{"compound": "C14H6N6Se", "space_group": "P21", "method": "r²SCAN+D4", "unit-cell volume (54 atoms) [Å³]": 576.7}
{"compound": "CaLaCu4", "space_group": "P6/mmm", "method": "r²SCAN", "unit-cell volume [Å³]": 120.5, "number of formula units Z": 1}